Computed values

crystal & space group & functional & remark & result \\
\hline
monoclinic Ge₅P₆Sn & No. 8 & HSE06+D3(BJ) & - & volume of the conventional unit cell (24 atoms) 512.2 Å³ \\
MnPdPt2O6 & Cmmm & HISS & not the ground state & unit cell volume (20 atoms) 221.7 Å³ \\
VSbO5 & P41212 & r²SCAN+U+rVV10 & - & unit cell volume (28 atoms) 430.1 Å³; volume per atom 15.36 Å³ \\
cubic AgCaCuLa & No. 216 & r²SCAN-L & - & cell volume V 399.3 Å³; number of atoms in the cell 16; volume per atom 24.96 Å³ \\
cubic PdRhYZn & No. 216 & HSE06 & - & conventional cell volume (16 atoms) 273.3 Å³; volume per atom 17.08 Å³ \\
RbBaBiF6 & P3 & HSE06 & - & cell volume (9 atoms) 158.6 Å³ \\
tetragonal CGe₂Si₃ & No. 119 & PET-OMat-S (machine-learned potential) & - & unit cell volume 208.8 Å³; number of atoms in the cell 12; volume per atom 17.40 Å³ \\
triclinic C₁₄H₁₂Cl₆Si₂ & No. 2 & PET-OMat-S+D3(BJ) (machine-learned potential) & - & cell volume V 451.2 Å³; number of formula units Z 1; volume per atom 13.27 Å³ \\
Os3Si & Fm-3m & PET-OMat-S (machine-learned potential) & - & cell volume 227.2 Å³; number of atoms in the cell 16 \\
cubic GePb & No. 216 & PBEsol & - & unit cell volume 252.5 Å³; number of atoms in the cell 8 \\
Cs2PdH4 & P42/mnm & r²SCAN+rVV10 & - & cell volume V 329.7 Å³; number of formula units Z 2; volume per atom 23.55 Å³ \\
tetragonal Ni₃PdPt₄ & No. 139 & EAM (force field) & - & cell volume V (16 atoms) 211.4 Å³ \\